compound; symmetry; method; vibrational entropy at 50 K [J/(mol K)]; vibrational entropy at 100 K [J/(mol K)]; vibrational entropy at 200 K [J/(mol K)]; vibrational entropy at 298 K [J/(mol K)]; vibrational entropy at 600 K [J/(mol K)]; vibrational entropy at 1000 K [J/(mol K)]
Ag₃CrO₄F; P4̄3m; DFT-r2SCAN; 63.0; 134.1; 235.8; 306.0; 445.5; 556.2
LaMnO₄; I4₁/amd; r²SCAN+U; 10.2; 36.6; 89.4; 131.4; 220.8; 293.4
Ca₃NF₃; Pm3̄m; DFT-r2SCAN; 7.0; 38.5; 110.6; 168.0; 281.4; 368.2
Hg₆Si₂O₇; C2/m; DFT-r2SCAN; 96; 200; 351; 459; 684; 866
InGa₂MoO₆; C2/c; r²SCAN+U; 10; 43; 118; 185; 333; 454
SrPdIn; Pnma; DFT-r2SCAN; 22.2; 58.8; 105.9; 135.0; 186.6; 224.7
Cu₂FeInS₄; I4̄2m; DFT-r2SCAN; 31.2; 86.4; 181.6; 251.2; 383.2; 484.0
RuBr₃; P6₃/mcm; r²SCAN+rVV10; 24.4; 61.2; 117.2; 154.4; 222.0; 272.8